Computed values

With r2SCAN+SOC, we obtain for trigonal Sn7Ge3PbSi in P3m1, No. 156 a N(E) within ~0.4 eV of EF of 0.072 states/eV per atom.